When Na3VB6O13 (P2_12_12_1) is calculated with r2SCAN+rVV10, the cohesive energy E_coh is 6.19 eV/atom. We ran r2SCAN on Tl3TaS4 (I-43m) and found that its cohesive energy E_coh is 4.05 eV/atom. When half-Heusler LaPdBi is calculated with r2SCAN+rVV10, the cohesive energy E_coh is 4.83 eV/atom. We ran r2SCAN on ScCu2 (I4/mmm) and found that its cohesive energy E_coh is 4.18 eV/atom. When USi3 (Pm-3m) is calculated with r2SCAN, the cohesive energy E_coh is 5.17 eV/atom.